Computed values

Mo8Fe (I4/mmm, #139) was studied in DFT-r2SCAN, where its main component Vzz of the EFG tensor at Fe equals -0.39 ×10²¹ V/m² and its EFG asymmetry (Fe) equals 0.00.

Y4PtTeS2 (P2/m, #10) was studied in DFT-r2SCAN, where its main component Vzz of the EFG tensor at Te equals 5.40 ×10²¹ V/m² and its EFG asymmetry (Te) equals 0.21.

Within r2SCAN+U, pyrochlore Dy2V2O7 is found to have a main component Vzz of the EFG tensor at V of -7.31 ×10²¹ V/m², an EFG asymmetry (V) of 0.00, a V NQCC (absolute value) of 9.19 MHz and a highest pure quadrupole resonance frequency of vanadium of 1.97 MHz.

Within DFT-r2SCAN, HfZr6Bi2 (P-62m, #189) is found to have a main component Vzz of the EFG tensor at Hf of 6.75 ×10²¹ V/m², an EFG asymmetry (Hf) of 0.00, a Hf NQCC (absolute value) of 550 MHz, a highest pure quadrupole resonance frequency of hafnium of 118 MHz, a main component Vzz of the EFG tensor at Bi of 7.48 ×10²¹ V/m² and an EFG asymmetry (Bi) of 0.00.

LiUI4 (C2/m) was studied in r2SCAN+rVV10, where its main component Vzz of the EFG tensor at Li equals 0.048 ×10²¹ V/m², its EFG asymmetry (Li) equals 0.26, its Li NQCC (absolute value) equals 0.046 MHz and its highest pure quadrupole resonance frequency of lithium equals 0.023 MHz.

Ag2CuCoF6 (P21/c, #14) was studied in r2SCAN+U, where its main component Vzz of the EFG tensor at Ag equals -2.99 ×10²¹ V/m², its EFG asymmetry (Ag) equals 0.75, its main component Vzz of the EFG tensor at Cu equals 25.7 ×10²¹ V/m², its EFG asymmetry (Cu) equals 0.31, its Cu NQCC (absolute value) equals 137 MHz and its highest pure quadrupole resonance frequency of copper equals 69.3 MHz.

C28H38Br2Cu2N2P2PtS2 (P-1, #2) was studied in r2SCAN+rVV10, where its main component Vzz of the EFG tensor at N equals -7.78 ×10²¹ V/m², its EFG asymmetry (N) equals 0.02, its N NQCC (absolute value) equals 3.84 MHz, its highest pure quadrupole resonance frequency of nitrogen equals 2.90 MHz, its main component Vzz of the EFG tensor at Cu equals -6.09 ×10²¹ V/m² and its EFG asymmetry (Cu) equals 0.81.

Within r2SCAN+rVV10, Rb3Y3TiSe8 (R-3m, #166) is found to have a main component Vzz of the EFG tensor at Ti of -0.09 ×10²¹ V/m², an EFG asymmetry (Ti) of 0.00, a Ti NQCC (absolute value) of 0.540 MHz and a highest pure quadrupole resonance frequency of titanium of 0.116 MHz.

Within DFT-r2SCAN, Co3Ge (Cmcm, #63) is found to have a main component Vzz of the EFG tensor at Ge of 5.41 ×10²¹ V/m², an EFG asymmetry (Ge) of 0.50, a Ge NQCC (absolute value) of 25.6 MHz and a highest pure quadrupole resonance frequency of germanium of 4.18 MHz.

Within r2SCAN+rVV10, Y4SbAsTe2 (P2/m, #10) is found to have a main component Vzz of the EFG tensor at Sb of 1.14 ×10²¹ V/m², an EFG asymmetry (Sb) of 0.41, a Sb NQCC (absolute value) of 14.9 MHz, a highest pure quadrupole resonance frequency of antimony of 4.34 MHz, a main component Vzz of the EFG tensor at As of 0.95 ×10²¹ V/m² and an EFG asymmetry (As) of 0.88.

Within DFT-r2SCAN, Ba2Pt2Zn (Immm, #71) is found to have a main component Vzz of the EFG tensor at Ba of 9.07 ×10²¹ V/m², an EFG asymmetry (Ba) of 0.95, a Ba NQCC (absolute value) of 51.7 MHz, a highest pure quadrupole resonance frequency of barium of 29.5 MHz, a main component Vzz of the EFG tensor at Zn of 9.18 ×10²¹ V/m² and an EFG asymmetry (Zn) of 0.76.

Within DFT-r2SCAN, SrTh(BO3)2 (R-3, #148) is found to have a main component Vzz of the EFG tensor at O of -5.46 ×10²¹ V/m², an EFG asymmetry (O) of 0.86, an O NQCC (absolute value) of 3.38 MHz and a highest pure quadrupole resonance frequency of oxygen of 0.915 MHz.

Fe2Pt5Ga (Pbam) was studied in DFT-r2SCAN, where its main component Vzz of the EFG tensor at Fe equals 5.99 ×10²¹ V/m², its EFG asymmetry (Fe) equals 0.47, its main component Vzz of the EFG tensor at Ga equals 5.15 ×10²¹ V/m², its EFG asymmetry (Ga) equals 0.14, its Ga NQCC (absolute value) equals 21.3 MHz and its highest pure quadrupole resonance frequency of gallium equals 10.7 MHz.

Within r2SCAN+rVV10, KTl2HoCl6 (R-3, #148) is found to have a main component Vzz of the EFG tensor at Cl of 2.37 ×10²¹ V/m², an EFG asymmetry (Cl) of 0.51, a Cl NQCC (absolute value) of 4.69 MHz and a highest pure quadrupole resonance frequency of chlorine of 2.45 MHz.

Within r2SCAN+rVV10, Rb2BaPbBr6 (P21/c) is found to have a main component Vzz of the EFG tensor at Rb of -2.13 ×10²¹ V/m², an EFG asymmetry (Rb) of 0.60, a Rb NQCC (absolute value) of 6.88 MHz, a highest pure quadrupole resonance frequency of rubidium of 3.64 MHz, a main component Vzz of the EFG tensor at Ba of 1.55 ×10²¹ V/m² and an EFG asymmetry (Ba) of 0.63.

Within r2SCAN+rVV10, Na2NbI6 (R-3) is found to have a main component Vzz of the EFG tensor at Na of 0.069 ×10²¹ V/m², an EFG asymmetry (Na) of 0.31, a Na NQCC (absolute value) of 0.174 MHz, a highest pure quadrupole resonance frequency of sodium of 0.088 MHz, a main component Vzz of the EFG tensor at Nb of 12.0 ×10²¹ V/m² and an EFG asymmetry (Nb) of 0.15.

Na2Li2B2O5 (Cmcm, #63) was studied in DFT-r2SCAN, where its main component Vzz of the EFG tensor at Li equals 0.083 ×10²¹ V/m², its EFG asymmetry (Li) equals 0.53, its Li NQCC (absolute value) equals 0.081 MHz, its highest pure quadrupole resonance frequency of lithium equals 0.042 MHz, its main component Vzz of the EFG tensor at B equals 2.60 ×10²¹ V/m² and its EFG asymmetry (B) equals 0.43.

Within r2SCAN+rVV10, Rb2AgIrCl6 (Fm-3m, #225) is found to have a main component Vzz of the EFG tensor at Rb of 0.00 ×10²¹ V/m², a main component Vzz of the EFG tensor at Ag of 0.00 ×10²¹ V/m², a main component Vzz of the EFG tensor at Ir of 0.00 ×10²¹ V/m², a main component Vzz of the EFG tensor at Cl of 21.8 ×10²¹ V/m², an EFG asymmetry (Cl) of 0.00 and a Cl NQCC (absolute value) of 43.1 MHz.

YHfCu6 (Pmm2, #25) was studied in DFT-r2SCAN, where its main component Vzz of the EFG tensor at Y equals 2.79 ×10²¹ V/m², its EFG asymmetry (Y) equals 0.95, its main component Vzz of the EFG tensor at Hf equals 6.84 ×10²¹ V/m², its EFG asymmetry (Hf) equals 0.34, its Hf NQCC (absolute value) equals 557 MHz and its highest pure quadrupole resonance frequency of hafnium equals 118 MHz.

Within r2SCAN+rVV10, Sn3Sb2Se (P21/c, #14) is found to have a main component Vzz of the EFG tensor at Se of -2.27 ×10²¹ V/m² and an EFG asymmetry (Se) of 0.42.

Within r2SCAN+rVV10, ZrTeS (P3m1, #156) is found to have a main component Vzz of the EFG tensor at Zr of -0.60 ×10²¹ V/m², an EFG asymmetry (Zr) of 0.00, a Zr NQCC (absolute value) of 2.56 MHz, a highest pure quadrupole resonance frequency of zirconium of 0.768 MHz, a main component Vzz of the EFG tensor at Te of -9.53 ×10²¹ V/m² and an EFG asymmetry (Te) of 0.00.

CaNiGe (C2/m, #12) was studied in DFT-r2SCAN, where its main component Vzz of the EFG tensor at Ca equals -1.73 ×10²¹ V/m², its EFG asymmetry (Ca) equals 0.77, its Ca NQCC (absolute value) equals 1.70 MHz, its highest pure quadrupole resonance frequency of calcium equals 0.342 MHz, its main component Vzz of the EFG tensor at Ni equals -3.17 ×10²¹ V/m² and its EFG asymmetry (Ni) equals 0.58.

Within DFT-r2SCAN, CaTaGe3 (P63/mmc, #194) is found to have a main component Vzz of the EFG tensor at Ca of 0.45 ×10²¹ V/m², an EFG asymmetry (Ca) of 0.00, a Ca NQCC (absolute value) of 0.440 MHz, a highest pure quadrupole resonance frequency of calcium of 0.094 MHz, a main component Vzz of the EFG tensor at Ta of -20.6 ×10²¹ V/m² and an EFG asymmetry (Ta) of 0.00.

NbV6W2 (P-1, #2) was studied in DFT-r2SCAN, where its main component Vzz of the EFG tensor at Nb equals 1.85 ×10²¹ V/m², its EFG asymmetry (Nb) equals 0.78, its Nb NQCC (absolute value) equals 14.3 MHz, its highest pure quadrupole resonance frequency of niobium equals 2.26 MHz, its main component Vzz of the EFG tensor at W equals -10.2 ×10²¹ V/m² and its EFG asymmetry (W) equals 0.49.